First-principles data

Formula & Space group & Functional & Result \\
\hline
Ba2ZrPbO6 & P4/mmm & PBEsol & cell volume 151.4 Å³; number of formula units Z 1; volume per atom 15.14 Å³ \\
YIr4Sn3Sb9 & P1 & r2SCAN & volume of the conventional unit cell (Z = 1) 411.2 Å³ \\
La2Au4GaSn3 & P-4m2 & r2SCAN & cell volume V 235.1 Å³; number of formula units Z 1; volume per atom 23.51 Å³ \\
arsenopyrite-type RhSb2 & - & r2SCAN & unit cell volume (Z = 4) 266.0 Å³ \\
CSi7 & P-43m & r2SCAN & unit-cell volume (8 atoms) 138.1 Å³; volume per atom 17.27 Å³ \\
Mg2PdO4 & Cmmm & MACE-MPA-0 (machine-learned potential) & cell volume 159.6 Å³; number of atoms in the cell 14; volume per atom 11.40 Å³ \\
ZnSiSe3 & R-3 & rev-vdW-DF2 & volume of the unit cell (hexagonal axes) 652.6 Å³; number of formula units Z 6 \\
CsMgAsO4·6H2O & F-43m & r2SCAN & conventional cell volume 1052 Å³; number of formula units Z 4 \\
BaSr3 & Fm-3m & r2SCAN & cell volume 924.9 Å³; number of formula units Z 4 \\
alpha-quartz SiO2 & P3221 & non-SCC DFTB (tight binding) & cell volume V (9 atoms) 110.6 Å³ \\
Hf3CN2 & P-62m & r2SCAN+D3(BJ)-ATM & cell volume 73.20 Å³; number of atoms in the cell 6 \\
LaTaO4 & P-4m2 & PBE & conventional cell volume 76.87 Å³; number of formula units Z 1 \\
ScInAlN3 & P3m1 & LDA & cell volume V (Z = 1) 62.81 Å³ \\
Ba3Au2Ga4 & C2/m & r2SCAN & unit cell volume (Z = 2) 515.9 Å³ \\
MgMo2N4 & Pmma & r2SCAN & conventional cell volume (14 atoms) 154.6 Å³ \\
Ag2In & Cmcm & r2SCAN-L & volume of the unit cell (12 atoms) 232.8 Å³; volume per atom 19.40 Å³ \\